| Formula | Space group | Theory | Remark | Result |
|---|---|---|---|---|
| Li-Mg-Pt-Sn compound LiMgPtSn | F-43m | r²SCAN | - | magnetic moment 0.00 μB/formula unit |
| Ba2SbI | R-3m | HSEsol | - | magnetic moment 0.00 μB/formula unit |
| barium tantalum rhodium oxide (BaTaRhO6) | P312 | LDA | other calculations of this phase find no net moment | net magnetic moment per formula unit 1.85 μB |
| W-Fe-Be compound WFe2Be | Fm-3m | r²SCAN | the magnetic order is undecided | total magnetic moment 0.00 μB per formula unit |